HSE06 gives Ta2CrCu (Fm-3m) a unit cell volume (16 atoms) of 237.7 Å³ and a volume per atom of 14.86 Å³. r²SCAN predicts that rhombohedral barium arsenide (Ba2As) (R-3m) has a unit cell volume (hexagonal axes) of 467.5 Å³ and a number of atoms in the cell of 9. HISS+SOC predicts that monoclinic Cs2KH6N3 (Cm) has a unit cell volume (24 atoms) of 414.7 Å³ and a volume per atom of 17.28 Å³. PBEsol gives TaNb2W5 (Fmmm) a unit cell volume of 520.6 Å³ and a number of atoms in the cell of 32. r²SCAN gives Ti3GeC2 MAX phase a unit cell volume (12 atoms) of 147.2 Å³. r²SCAN gives rhombohedral potassium bromate (R3m) a unit cell volume (hexagonal axes) of 253.8 Å³ and a number of atoms in the cell of 15. PET-OMAD-S+D3(BJ) (machine-learned potential) gives hexagonal tungsten molybdenum sulfide (WMoS4) (P-6m2) a unit cell volume of 98.39 Å³ and a number of formula units Z of 1. PBEsol predicts that Sr3CaRh6Zn2 (R3m) has a unit cell volume (hexagonal axes) of 656.7 Å³ and a number of formula units Z of 3. PET-OMat-S (machine-learned potential) predicts that Ba4Zn2AgAl (Pmm2) has a unit cell volume (8 atoms) of 293.6 Å³ and a volume per atom of 36.71 Å³. r2SCAN+rVV10 gives monoclinic potassium sodium cerium sulfide (K3NaCe2S6) (C2/m) a unit cell volume of 635.8 Å³, a number of formula units Z of 2 and a volume per atom of 26.49 Å³. r2SCAN+rVV10 predicts that Ti2In5 (P4/mbm) has a unit cell volume of 297.6 Å³, a number of formula units Z of 2 and a volume per atom of 21.26 Å³. r²SCAN predicts that rhombohedral YMg2Fe9 intermetallic (R-3m) has a unit cell volume (hexagonal axes, Z = 3) of 528.1 Å³. PBEsol gives orthorhombic CaRhIn2 intermetallic (Cmcm) a unit cell volume of 347.2 Å³ and a number of formula units Z of 4. PBEsol gives rhombohedral In2NP (R3m) a unit cell volume (hexagonal axes, Z = 3) of 240.8 Å³. r²SCAN predicts that triclinic Ba3GaN3HF (P-1) has a unit cell volume of 329.6 Å³ and a number of atoms in the cell of 18. r²SCAN gives Zn3BeS4 (R3m) a unit cell volume (hexagonal axes, 24 atoms) of 439.0 Å³. r²SCAN predicts that orthorhombic ScCrMn intermetallic (I2_12_12_1) has a unit cell volume (12 atoms) of 215.9 Å³ and a volume per atom of 17.99 Å³. r2SCAN+rVV10 gives rhombohedral barium mercury gallium chloride (BaHgGa2Cl8) (R-3) a unit cell volume (hexagonal axes, 36 atoms) of 1060 Å³. PET-OMAD-S (machine-learned potential) gives rhombohedral zirconium hafnium carbide (ZrHfC2) (R-3m) a unit cell volume (hexagonal axes) of 149.8 Å³ and a number of formula units Z of 3. r2SCAN+D3(BJ) predicts that CaPS3 (R-3) has a unit cell volume (hexagonal axes) of 703.7 Å³ and a number of atoms in the cell of 30. PBE gives orthorhombic In2Ga3P4As (Imm2) a unit cell volume of 471.7 Å³, a number of formula units Z of 2 and a volume per atom of 23.58 Å³. r2SCAN+rVV10 predicts that orthorhombic GeNbS3 (Pnma) has a unit cell volume (20 atoms) of 444.0 Å³. PET-OMat-S+D3(BJ) (machine-learned potential) gives orthorhombic ErSBr (Pmmn) a unit cell volume of 169.1 Å³ and a number of formula units Z of 2. HSE03 gives tetragonal scandium cobalt germanide (Sc5Co4Ge) (P4/mmm) (remark: doubtful) a unit cell volume of 170.0 Å³ and a number of formula units Z of 1. r2SCAN+D4 predicts that orthorhombic POIBr2 (Pnma) has a unit cell volume (Z = 4) of 608.2 Å³ and a volume per atom of 30.41 Å³. HSE06 gives tetragonal KCu2SbSe4 (I-42m) a unit cell volume of 428.5 Å³ and a number of formula units Z of 2. PBE gives monoclinic FeCoNi2 intermetallic (C2/m) a unit cell volume (Z = 2) of 88.98 Å³. vdW-DF2 predicts that orthorhombic thallium tetrathiophosphate (Pnma) has a unit cell volume of 990.4 Å³ and a number of formula units Z of 4. LAK gives zircon-type yttrium orthoarsenate (I4_1/amd) a unit cell volume (24 atoms) of 320.2 Å³. PBE predicts that cubic sodium monoxide (Fm-3m) has a unit cell volume of 175.1 Å³ and a number of atoms in the cell of 12. MACE-MPA-0 (machine-learned potential) gives tetragonal W2Rh4CuNi intermetallic (P4/nmm) a unit cell volume of 222.7 Å³ and a number of atoms in the cell of 16. r²SCAN gives rhombohedral ordered PbSnSe0.5Te1.5 (R3m) a unit cell volume (hexagonal axes) of 777.0 Å³ and a number of atoms in the cell of 24.